compound & space group & functional & remark & result \\
\hline
monoclinic Nb$_2$PbO$_6$ & C2/m & r²SCAN & - & unit-cell volume (Z = 2) 267.5 Å³ \\
monoclinic Nb$_2$O$_3$ & C2/c & r²SCAN & - & unit cell volume (20 atoms) 231.8 Å³; volume per atom 11.59 Å³ \\
orthorhombic SnCsI$_3$ & Pnma & BEEF-vdW & it relaxed far from the starting structure & volume of the conventional unit cell (Z = 4) 1002 Å³; volume per atom 50.11 Å³ \\
AgMgGaSe3 & C222 & HSE06 & - & unit cell volume (24 atoms) 612.7 Å³; volume per atom 25.53 Å³ \\